Simulation summary

r2SCAN gives the (301) facet of FePd8 (space group I4/mmm) (remark: on (301), next to Pd) a r2SCAN activation energy for dissociation of adsorbed CH4 of 0.88 eV, a DFT-r2SCAN reaction barrier for CH4 dissociation starting from the free molecule and clean surface of 0.766 eV, a CH4 dissociated-state energy with the fragments next to each other (r2SCAN meta-GGA) of 0.37 eV and an ETS for CH4 dissociation in r2SCAN of 0.77 eV.